Within r2SCAN, hexagonal Sc2Al [No. 194] is found to have a minimum scandium–aluminum bond distance d_min of 2.82 Å and a Sc–Sc nearest-neighbor distance of 3.08 Å. cubic Ta6FeAl [No. 200] was studied in r2SCAN, where its Ta–Ta nearest-neighbor distance equals 2.53 Å, its minimum tantalum–iron bond distance d_min equals 2.86 Å and its minimum tantalum–aluminum bond distance d_min equals 2.88 Å. marcasite-type NaO2 was studied in r2SCAN, where its O–O nearest-neighbor distance equals 1.33 Å and its minimum sodium–oxygen bond distance d_min equals 2.36 Å. Within r²SCAN+rVV10, hexagonal BaAsN [No. 187] is found to have a N–N nearest-neighbor distance of 1.14 Å, an As–As nearest-neighbor distance of 2.49 Å and a minimum barium–nitrogen bond distance d_min of 2.70 Å. Within r2SCAN, tetragonal ScNbCo2 [No. 123] is found to have a minimum niobium–cobalt bond distance d_min of 2.63 Å and a minimum scandium–cobalt bond distance d_min of 2.77 Å. Within r2SCAN, tetragonal UCoSiC [No. 129] is found to have a minimum silicon–carbon bond distance d_min of 1.87 Å, a minimum cobalt–silicon bond distance d_min of 2.21 Å and a minimum uranium–carbon bond distance d_min of 2.29 Å. Within r2SCAN, monoclinic ZrF4 is found to have a minimum zirconium–fluorine bond distance d_min of 2.06 Å. Within r2SCAN, tetragonal LiBrF4 [No. 82] is found to have a minimum lithium–fluorine bond distance d_min of 1.87 Å and a minimum bromine–fluorine bond distance d_min of 1.91 Å.